Calculations on Co₃Sr₂O₈ [P-1, #2] with r²SCAN+U yield an elastic constant (C11) of 244 GPa, an elastic constant (C12) of 100 GPa, an elastic constant (C13) of 96.5 GPa, an elastic constant (C22) of 222 GPa, an elastic constant (C23) of 80.4 GPa and an elastic constant (C33) of 217 GPa. Calculations on Ca3PtZn3 [C2/m] with r2SCAN yield an elastic constant (C11) of 58.7 GPa, an elastic constant (C12) of 37.8 GPa, an elastic constant (C13) of 25.7 GPa, an elastic constant (C22) of 59.7 GPa, an elastic constant (C23) of 42.0 GPa and an elastic constant (C33) of 72.7 GPa. Calculations on Ga₈Ag₃Er₃ [Immm, #71] with r2SCAN yield an elastic constant (C11) of 148 GPa, an elastic constant (C12) of 77.2 GPa, an elastic constant (C13) of 62.6 GPa, an elastic constant (C22) of 146 GPa, an elastic constant (C23) of 55.5 GPa and an elastic constant (C33) of 143 GPa. Calculations on Ba2MgIn3Ge4 [P-4m2] with r2SCAN yield an elastic constant (C11) of 66.3 GPa, an elastic constant (C12) of 53.0 GPa, an elastic constant (C13) of 28.7 GPa, an elastic constant (C33) of 78.6 GPa, an elastic constant (C44) of 26.2 GPa and an elastic constant (C66) of 16.7 GPa. Calculations on LuIrGe [Pnma] with r2SCAN yield an elastic constant (C44) of 89.6 GPa, an elastic constant (C55) of 82.6 GPa and an elastic constant (C66) of 80.8 GPa. With r2SCAN, we obtain for Au₆AgZr [C2/m, #12] an elastic constant (C46) of 7.3 GPa. Calculations on BaTl₂O₂ [R-3m, #166] with r²SCAN+rVV10 yield an elastic constant (C11) of 69.4 GPa, an elastic constant (C12) of 44.0 GPa, an elastic constant (C13) of 24.5 GPa, an elastic constant (C33) of 41.9 GPa, an elastic constant (C44) of 19.4 GPa and an elastic constant (C14) of -4.2 GPa. With r2SCAN, we obtain for Bi₂Pd₈P [Immm, #71] an elastic constant (C11) of 203 GPa, an elastic constant (C12) of 110 GPa, an elastic constant (C13) of 111 GPa, an elastic constant (C22) of 177 GPa, an elastic constant (C23) of 116 GPa and an elastic constant (C33) of 162 GPa. With r2SCAN, we obtain for Rh₃TmB [Pm-3m, #221] an elastic constant (C11) of 384 GPa, an elastic constant (C12) of 110 GPa and an elastic constant (C44) of 78.1 GPa. With r²SCAN+rVV10 and r²SCAN, we obtain for ordered Mg₀.₁₂₅Cd₀.₈₇₅Te [F-43m, #216] an elastic constant (C11) of 52.8 GPa, an elastic constant (C12) of 37.1 GPa and an elastic constant (C44) of 19.2 GPa. With r²SCAN+U, we obtain for BiVO₅P [P-1, #2] an elastic constant (C45) of 20.4 GPa, an elastic constant (C46) of 2.4 GPa and an elastic constant (C56) of 11.4 GPa. With r2SCAN, we obtain for CuInO₅P [Pnma, #62] an elastic constant (C44) of 65.3 GPa, an elastic constant (C55) of 66.3 GPa and an elastic constant (C66) of 36.5 GPa.